Simulation summary

With PBEsol, we obtain for Co2YB2 [I4/mmm, no. 139] a bulk resistivity at room temperature of 11.4 μΩ cm.

With r²SCAN, we obtain for W2TaTi [P4mm, no. 99] a bulk resistivity at room temperature of 21.1 μΩ cm.

With PBEsol, we obtain for NbRh [P4/mmm] a bulk resistivity at room temperature of 13.8 μΩ cm.

Calculations on rock-salt LaTe [Fm-3m] (at 4.5 GPa) with r²SCAN yield a bulk resistivity at room temperature of 23.5 μΩ cm. Experiment gives LaTe (NaCl type, Fm-3m) at ambient pressure a resistivity of 50 μΩ cm.